Q: What does PBEsol, with HSE06's band energies give for defect chalcopyrite cadmium selenogallate?
A: The weighted electron mobility, the mobility times the density-of-states mass to the power 3/2 is 36 cm²/(V s) and the electron mobility along c is 420 cm²/(V s).